Simulation summary

Within HISS, the Fe-Al compound Fe₃Al (I4/mmm, No. 139) (remark: doubtful: the run may have ended in a false, metastable or unconverged electronic or spin state) is found to have a total spin moment per formula unit of 8.09 μB.